Calculated properties

crystal & symmetry & case & theory & remark & result \\
\hline
La2OsIrSi4 & Amm2 & - & OFR2 & - & calculated E$_g$ 0.0 eV \\
ruthenium(0001)/1L tin diselenide & - & - & r²SCAN+rVV10 with HSE06 band edges & the sheet didn't stay whole; this method failed a lab check: a barrier's change between two contacts, against spectra & n-type SBH 0.300 eV; p-type SBH 1.14 eV \\
Fr$_3$Am(PO$_4$)$_2$ & P-3m1 & - & r²SCAN & - & per-atom electron population of the occupied O(2p) states 5.0; normalized first moment of the occupied O 2p projected density of states about the VBM -3.88 eV \\
MgPb$_2$S$_2$Se & I4/mmm & under 2 GPa pressure & GGA-PBEsol & - & wavenumber of the lowest-lying optical phonon at the Brillouin zone centre (negative if imaginary) 37.19 cm-1; Tr(κ$_L$)/3 at 300 K 2.867 W/m-K; lattice contribution to the thermal conductivity normal to the c axis at 300 K 3.314 W/m-K; average lattice thermal conductivity of the isotopically pure crystal at 300 K 2.875 W/m-K \\
Rb3VO(CO3)(O2)2 & Cm & - & HSE & - & ion-clamped dielectric constant 2.48; n 1.58; birefringence 0.017; below-gap reflectance 0.050; electronic polarisability 17.0 Å³ per formula unit \\
BaScS$_2$F & P4/mmm & - & r²SCAN & - & square root of the c-axis mean-square displacement (MSD) of Ba at 298 K 0.091 angstrom; r.m.s. amplitude of thermal vibration of Ba transverse to the c-axis at T = 298 K 0.118 angstrom; square root of the c-axis mean-square displacement (MSD) of Sc at 298 K 0.070 angstrom; r.m.s. amplitude of thermal vibration of Sc transverse to the c-axis at T = 298 K 0.079 angstrom; square root of the c-axis mean-square displacement (MSD) of S at 298 K 0.116 angstrom; r.m.s. amplitude of thermal vibration of S transverse to the c-axis at T = 298 K 0.085 angstrom \\
Au$_4$ZnGa$_2$ & R-3m & - & r²SCAN & - & density of states at the Fermi level with spin-orbit coupling 0.27 per eV per atom \\
SrSeBr & Cmce & - & r²SCAN+rVV10 & - & real part of the dielectric function at 633 nm 0.13; imaginary part of the dielectric constant at a wavelength of 633 nm 0.52 \\